Simulation summary

Within r²SCAN, tetragonal La5Ag2Au (I4/mcm) is found to have a nearest neighbours (Ag–Ag) of 2.74 Å, a nearest neighbours (La–Ag) of 3.05 Å and a nearest neighbours (La–Au) of 3.26 Å.

a Fm-3m PbS(100)/F-43m SiC(110) junction was studied in r2SCAN+rVV10, where its work of separation equals 1.28 J/m², its shortest distance across equals 1.85 Å and its interface dipole equals -1.27 eV.

Within HSE06, RbKCaH4 (I4mm) (remark: without LO-TO splitting) is found to have a top optical phonon of 1195 cm-1.

Within r2SCAN+D4, the (100) surface of Cd2OSe (Pnma) (6.0 Å film) is found to have a surface electron affinity of 4.37 eV.